DFT results

## I4 K2 O2 U1 (C2/m)
r2SCAN+rVV10 results
cell volume V (18 atoms): 620.8 Å³